Simulation summary

K₂Ni₃S₂ (#166) | PBE | volume of the conventional unit cell (hexagonal axes): 506.5 Å³ | number of atoms in the cell: 21
MgZnS₂ (#122) | r2SCAN | cell volume: 336.8 Å³ | number of atoms in the cell: 16
LaRu₂B₂ (#139) | HSE06 | cell volume: 159.6 Å³ | number of atoms in the cell: 10 | volume per atom: 15.96 Å³
Mg₂LaZn₂ (#139) | HISS+SOC | unit cell volume: 234.5 Å³ | number of atoms in the cell: 10
Mg₃BeC₂ (#224) | HSE06 | volume of the unit cell: 140.3 Å³ | number of formula units Z: 2
La₃MnGaS₇ (#173) | r2SCAN | volume of the unit cell: 553.7 Å³ | number of formula units Z: 2
Cd3STe2 (P3m1) | Stillinger-Weber (force field) | cell volume: 184.3 Å³ | number of atoms in the cell: 6
Mn2FeGa (Imm2) | r2SCAN | cell volume (8 atoms): 104.1 Å³